Calculated properties

crystal	space group	theory	remark	result
PbPdF$_6$	R$\bar{3}$	r2SCAN+rVV10	-	cell volume (hexagonal axes, 24 atoms) 352.3 Å³; volume per atom 14.68 Å³
Ti$_7$Co$_6$	R$\bar{3}$m	r2SCAN	-	cell volume (hexagonal axes, 39 atoms) 513.4 Å³
V$_5$CrO$_9$F$_3$	Amm2	PBE+U	-	cell volume (Z = 2) 400.0 Å³
Hf$_6$FeAs$_2$	P$\bar{6}$2m	r2SCAN	-	cell volume 167.6 Å³; number of atoms in the cell 9; volume per atom 18.62 Å³
MgAg$_3$Ga$_6$	Cmc2$_1$	r2SCAN	-	cell volume (Z = 4) 725.2 Å³
Ti8C2N3	C2/m	CHGNet 0.3.0 (machine-learned potential)	-	cell volume (26 atoms) 309.7 Å³
ScZrMn$_4$	F$\bar{4}$3m	HSE06	doubtful	cell volume 469.7 Å³; number of atoms in the cell 24
trigonal Al1 Bi3 In2	P3m1	PBEsol	-	cell volume (6 atoms) 215.4 Å³
BaGdAuS$_3$	Cmcm	r2SCAN	-	cell volume (Z = 4) 589.7 Å³
LiHg$_2$TaF$_8$	C2/c	HSE06	-	cell volume 864.0 Å³; number of formula units Z 4
K$_2$InSbI$_6$	R3	PET-OMAD-S (machine-learned potential)	-	cell volume (hexagonal axes) 1322 Å³; number of atoms in the cell 30
La2RuIn	P4/mmm	PBE	-	cell volume (Z = 1) 108.0 Å³; volume per atom 27.01 Å³
triiron aluminide (Fe$_3$Al)	Cmcm	PBEsol	-	cell volume (Z = 4) 186.0 Å³
BaSr$_5$S$_2$Se$_4$	C2/m	r2SCAN	-	cell volume 736.6 Å³; number of formula units Z 2; volume per atom 30.69 Å³
Cs$_2$TiTe$_3$	Cmcm	r2SCAN+rVV10	-	cell volume (Z = 4) 999.1 Å³
Y$_5$Au$_4$Al	P4/mmm	LDA	-	cell volume 215.5 Å³; number of atoms in the cell 10
orthorhombic Cs2RbTaS2Se2	Ccc2	r2SCAN	-	cell volume 1216 Å³; number of formula units Z 4; volume per atom 37.99 Å³
Cd$_2$Sn$_4$S$_3$Se$_3$	P2/m	PBEsol	-	cell volume 284.2 Å³; number of atoms in the cell 12; volume per atom 23.68 Å³
MgCdZn$_2$O$_4$	I$\bar{4}$2m	r2SCAN	-	cell volume 205.5 Å³; number of atoms in the cell 16
Zn$_2$CdSSe$_2$	P1	PBEsol	-	cell volume 276.9 Å³; number of formula units Z 2
inverse perovskite Sc$_3$InN	-	PBE	-	cell volume 89.54 Å³; number of formula units Z 1; volume per atom 17.91 Å³
NaMgAlS$_3$	C2/c	r2SCAN	-	cell volume 505.6 Å³; number of atoms in the cell 24
Mg(BH4)2	I-4m2	r2SCAN	-	cell volume 661.8 Å³; number of formula units Z 4
InGaBi$_2$	P3m1	PBEsol	-	cell volume 139.0 Å³; number of formula units Z 1